Computed values

At the r2SCAN meta-GGA level, PbGa<sub>2</sub>O<sub>4</sub> (space group #40) shows a ρ of 6.43 g/cm³, a signed distance to the hull of all other phases (positive above) of 1 meV/atom and a cohesive energy E<sub>c</sub> of 4.68 eV atom⁻¹.
According to r2SCAN meta-GGA, In<sub>3</sub>Al<sub>2</sub>N<sub>2</sub>As<sub>3</sub> (space group #160) has a ρ of 5.237 g/cm³, a mean nearest-neighbour (NN) spacing of 2.255 Å, a unit-cell parameter a of 3.872 Å, a c-axis length of 47.70 Å and a mean distance d<sub>avg</sub> of the 4 nearest atoms from the As site of 2.480 Å.
According to r²SCAN+rVV10, melt-quenched amorphous GeTeS (atomic ratio Ge:Te:S = 24:26:50) (remark: a learned potential made the glass) has a mass density of 3.58 g/cm³.
At the r²SCAN+rVV10 level, Sc<sub>7</sub>Zr<sub>2</sub>S<sub>11</sub> (space group #12) shows a ρ of 3.73 g/cm³, a signed distance to the hull of all other phases (positive above) of 17 meV/atom, a cohesive energy E<sub>c</sub> of 5.92 eV atom⁻¹ and a D(E<sub>F</sub>) of 0.35 per eV per atom.